Simulation summary

HSE06 hybrid DFT run on PbBiO₂I (lead bismuth oxyiodide) in Cmmm finished: unit cell volume (Z = 4) = 456.2 Å³